CoGe (P-62m) | a learned potential, harmonic, on a structure that the potential relaxed and DFT didn't | ratio of the lowest phonon gap's upper edge to its lower (1 if there is no gap) by a learned potential: 1 | zero-point energy by a learned potential: 37.8 meV per atom | vibrational entropy at 298 K by a learned potential: 57.4 J/(mol K)
Ca2Pd5Si3 (Ibam) | r2SCAN | energy above hull: 58 meV/atom | cohesive energy: 4.64 eV/atom | states at Fermi level: 0.38 per eV per atom | unenhanced Sommerfeld coefficient: 8.9 mJ/(mol K²) | density: 6.42 g/cm³
Ru2Co (P-3m1), (0001) surface, 12.6 Å film | PBEsol+DMFT | electronic heat capacity coefficient γ: 19.137 mJ/(mol K²)
PtPdCo2 (Cmmm) | PBEsol+DMFT | electronic heat capacity coefficient γ: 126.48 mJ/(mol K²)
cubic Laves phase YbAl2 | r2SCAN | energy above hull: 0.0 meV/atom | cohesive energy: 3.56 eV/atom | states at Fermi level: 0.82 per eV per atom | unenhanced Sommerfeld coefficient: 5.79 mJ/(mol K²) | density: 6.29 g/cm³ | formation energy with spin-orbit coupling: -0.508 eV/atom; vs observed: Sommerfeld coefficient = 12 mJ/(mol K²), density = 6.168 g/cm³ (X-ray density)
Cu2GeO3 (Imm2) | r2SCAN | energy above hull: 200 meV/atom | cohesive energy: 4.33 eV/atom | states at Fermi level: 0.017 per eV per atom | unenhanced Sommerfeld coefficient: 0.24 mJ/(mol K²) | density: 5.79 g/cm³
Sc2Mo4Al3C3 (C2/c) | r2SCAN | energy above hull: 0.0 meV/atom | cohesive energy: 5.81 eV/atom | states at Fermi level: 0.60 per eV per atom | unenhanced Sommerfeld coefficient: 16.8 mJ/(mol K²) | density: 5.76 g/cm³
InGaV2O6 (C2/m) | PET-OMat, harmonic, on a structure that the potential relaxed and DFT didn't | ratio of the lowest phonon gap's upper edge to its lower (1 if there is no gap) by a learned potential: 1 | zero-point energy by a learned potential: 66.5 meV per atom | vibrational entropy at 298 K by a learned potential: 183 J/(mol K)
Hf2TiNi2Pd2As4 (Pm) | r2SCAN | energy above hull: 0.0 meV/atom | cohesive energy: 5.03 eV/atom | states at Fermi level: 0.11 per eV per atom | unenhanced Sommerfeld coefficient: 2.9 mJ/(mol K²) | density: 9.52 g/cm³ | formation energy with spin-orbit coupling: -0.810 eV/atom
LiSr2Be(B2O5)(BO3) (P21/c) | r2SCAN | isochoric heat capacity (50 K): 39 J/(mol K) | isochoric heat capacity (100 K): 99 J/(mol K) | isochoric heat capacity (200 K): 177 J/(mol K) | isochoric heat capacity (298 K): 231 J/(mol K) | isochoric heat capacity (600 K): 314 J/(mol K) | isochoric heat capacity (1000 K): 348 J/(mol K)
CuAu2PO4 (P1) | self-consistent phonons (a learned potential corrected by r2SCAN, on DFT's structure as the potential relaxed it when warm) | anharmonicity σ, without zero-point motion, at 300 K by SCPH in a potential corrected to r2SCAN: 0.28 | static frequency of the softest mode that doubles the cell at 300 K by SCPH in a potential corrected to r2SCAN: 15 cm⁻¹ | static frequency of the lowest optical mode at Γ at 300 K by SCPH in a potential corrected to r2SCAN: 54 cm⁻¹ | static frequency of the lowest optical mode at Γ, if it's polar, at 300 K by SCPH in a potential corrected to r2SCAN: 54 cm⁻¹ | lowest static frequency in the superlattice at 300 K by SCPH in a potential corrected to r2SCAN: 15 cm⁻¹ | vibrational entropy at 300 K by SCPH in a potential corrected to r2SCAN: 213.6 J/(mol K)
SrCaAuSn (F-43m) | r2SCAN | energy above hull: 107 meV/atom | cohesive energy: 3.36 eV/atom | states at Fermi level: 0.55 per eV per atom | unenhanced Sommerfeld coefficient: 5.20 mJ/(mol K²) | density: 6.52 g/cm³ | formation energy with spin-orbit coupling: -0.708 eV/atom
HfZrZnAl (I-4m2) | r2SCAN | energy above hull: 91 meV/atom | cohesive energy: 4.61 eV/atom | states at Fermi level: 0.72 per eV per atom | unenhanced Sommerfeld coefficient: 6.76 mJ/(mol K²) | density: 8.13 g/cm³ | formation energy with spin-orbit coupling: -0.331 eV/atom
Zr2PdPtGa2 (P-6m2) | r2SCAN | energy above hull: 65 meV/atom | cohesive energy: 5.36 eV/atom | states at Fermi level: 0.38 per eV per atom | unenhanced Sommerfeld coefficient: 5.46 mJ/(mol K²) | density: 10.06 g/cm³ | formation energy with spin-orbit coupling: -0.879 eV/atom
Ca5Sn3 (I4/mcm) | r2SCAN | energy above hull: 40 meV/atom | cohesive energy: 3.25 eV/atom | states at Fermi level: 0.74 per eV per atom | unenhanced Sommerfeld coefficient: 14.00 mJ/(mol K²) | density: 3.76 g/cm³ | formation energy with spin-orbit coupling: -0.725 eV/atom
La7BCl12 (R-3) | r2SCAN+rVV10 | energy above hull: 64 meV/atom | cohesive energy: 4.88 eV/atom | states at Fermi level: 0.23 per eV per atom | unenhanced Sommerfeld coefficient: 10.8 mJ/(mol K²) | density: 3.85 g/cm³